Simulation summary

Formula  Space group  Theory  Result
cesium platinum hydride (Cs$_{2}$PtH$_{6}$)  Fm-3m, #225  PET-OMat-S (machine-learned potential)  volume of the conventional unit cell (36 atoms) 739.2 Å³
Ti$_{4}$TeSe$_{3}$  P-6m2, #187  SevenNet-0 (machine-learned potential)  volume of the conventional unit cell 145.3 Å³; number of formula units Z 1
CaPtOF$_{2}$  P-3m1, #164  DFT-r2SCAN  volume of the conventional unit cell 143.2 Å³; number of formula units Z 2; volume per atom 14.32 Å³
ScAs3Se6  R3m  HSE06+D3(BJ)  volume of the conventional unit cell (hexagonal axes, Z = 3) 654.5 Å³; volume per atom 21.82 Å³
Ba$_{3}$Gd$_{2}$P$_{4}$S$_{16}$  Pbcn, #60  PBE+D3  volume of the conventional unit cell 2437 Å³; number of atoms in the cell 100; volume per atom 24.37 Å³
Mn$_{3}$Fe$_{5}$ intermetallic  Pmm2, #25  MEAM (force field)  volume of the conventional unit cell 95.89 Å³; number of formula units Z 1
barium palladium antimonide (BaPd$_{5}$Sb$_{2}$)  Immm, #71  DFT-r2SCAN  volume of the conventional unit cell (Z = 2) 335.5 Å³
NaB$_{2}$F$_{7}$  P2$_{1}$2$_{1}$2, #18  DFT-PBE  volume of the conventional unit cell (Z = 2) 316.0 Å³
Zr$_{2}$AuAl$_{3}$ intermetallic  R-3m, #166  DFT-PBEsol  volume of the conventional unit cell (hexagonal axes, 18 atoms) 312.8 Å³
rock salt MgO  -  LAK  volume of the conventional unit cell 74.14 Å³; number of atoms in the cell 8
AuBi$_{3}$ intermetallic  R-3m, #166  r2SCAN+rVV10  volume of the conventional unit cell (hexagonal axes, 12 atoms) 347.8 Å³
γ-Si$_{3}$N$_{4}$  -  DFT-r2SCAN  volume of the conventional unit cell (56 atoms) 462.1 Å³
silver tin iron fluoride (AgSnFe$_{2}$F$_{9}$)  C2/c, #15  PBE+U  volume of the conventional unit cell 745.2 Å³; number of atoms in the cell 52
SrLaAsSe  P21/m  DFT-HSE06  volume of the conventional unit cell (Z = 2) 243.4 Å³; volume per atom 30.42 Å³
La2Au2SbP  P3m1  AM05  volume of the conventional unit cell 143.3 Å³; number of formula units Z 1
beta-GaSe  -  PBE+D3(BJ)  volume of the conventional unit cell 197.2 Å³; number of formula units Z 4